DFT results

## Ni₃Hf/amorphous SiO₂
r2SCAN results
remark: a learned potential made the glass
effective work function of the metal on the dielectric: 4.18 eV
vacuum work function of the separated metal slab: 4.14 eV
unrelaxed W_sep: 1.26 J m-2